Calculated properties

With DFT (r2SCAN), we obtain for Al2SnO4 in Ama2, no. 40 a volume of the unit cell of 394.2 Å³ and a number of atoms in the cell of 28.
Calculations on Ti3Rh2NiGaAl2 in Amm2, no. 38 with DFT (r2SCAN) yield a volume of the unit cell (18 atoms) of 262.0 Å³.
Calculations on RbHg2InTe4 in I222, no. 23 with DFT (r2SCAN) yield a volume of the unit cell of 636.3 Å³ and a number of atoms in the cell of 16.
Calculations on baddeleyite-type TiO2 in P21/c with r²SCAN+rVV10 yield a volume of the unit cell (12 atoms) of 115.0 Å³.
With DFT-PBEsol, we obtain for Ti2SnO6 in C222, no. 21 a volume of the unit cell (18 atoms) of 375.5 Å³ and a volume per atom of 20.86 Å³.
With DFT (r2SCAN), we obtain for MnFe4B2P in I4/mcm, no. 140 a volume of the unit cell (Z = 4) of 312.0 Å³.
Calculations on Mg2WB6 in P6/mmm, no. 191 with DFT-PBEsol yield a volume of the unit cell (Z = 1) of 82.32 Å³.
With PBE+D3(BJ), we obtain for In2Ga3AlSb6 in P3m1, no. 156 a volume of the unit cell of 377.1 Å³ and a number of formula units Z of 1.
With DFT (LDA), we obtain for KSrBiI6 in P312 a volume of the unit cell of 392.6 Å³, a number of formula units Z of 1 and a volume per atom of 43.62 Å³.
With DFT (r2SCAN), we obtain for ZrHfGe2Sb2 in P4mm, no. 99 a volume of the unit cell of 125.7 Å³ and a number of formula units Z of 1.
Calculations on InSi5 in P4/mmm, no. 123 with optB88-vdW yield a volume of the unit cell of 108.8 Å³ and a number of atoms in the cell of 6.
With DFT (r2SCAN), we obtain for NbAsP in Cm, no. 8 a volume of the unit cell of 205.7 Å³ and a number of atoms in the cell of 12.
Calculations on LiAuH2 in R-3m, no. 166 with hybrid DFT (HSE06) yield a volume of the unit cell (hexagonal axes, 12 atoms) of 130.0 Å³.
With DFT (r2SCAN), we obtain for CaGaN in P4/nmm, no. 129 a volume of the unit cell (Z = 2) of 95.22 Å³.
With DFT (r2SCAN), we obtain for CaIr4Sb12 in Im-3, no. 204 a volume of the unit cell (Z = 2) of 831.3 Å³.
Calculations on LaAuO2 in R-3m with hybrid DFT (HSE06) yield a volume of the unit cell (hexagonal axes, 12 atoms) of 232.0 Å³ and a volume per atom of 19.33 Å³.